First-principles data

Crystal	Symmetry	Method	Result
cubic Ru₃PuC	Pm3̄m, No. 221	DFT (r2SCAN)	hull distance 0.0 meV per atom; cohesive energy per atom 6.10 eV per atom; density of states at the Fermi level 0.43 per eV per atom; Sommerfeld constant without mass enhancement 5.10 mJ/(mol K²); theoretical density 13.02 g/cc; energy of formation including the spin-orbit interaction -0.202 eV per atom
orthorhombic NiMgSi₂	Cmcm, No. 63	DFT (r2SCAN)	hull distance 64 meV per atom; cohesive energy per atom 4.20 eV per atom; density of states at the Fermi level 0.27 per eV per atom; Sommerfeld constant without mass enhancement 2.56 mJ/(mol K²); theoretical density 4.17 g/cc
Zr3Ir2CuZnGa2	Amm2	DFT (r2SCAN)	hull distance 5 meV per atom; cohesive energy per atom 5.45 eV per atom; density of states at the Fermi level 0.48 per eV per atom; Sommerfeld constant without mass enhancement 10.26 mJ/(mol K²); theoretical density 10.18 g/cc; energy of formation including the spin-orbit interaction -0.745 eV per atom
La2CoGeN	P21/m	DFT (r2SCAN)	hull distance 90 meV per atom; cohesive energy per atom 5.15 eV per atom; density of states at the Fermi level 0.52 per eV per atom; Sommerfeld constant without mass enhancement 6.10 mJ/(mol K²); theoretical density 6.70 g/cc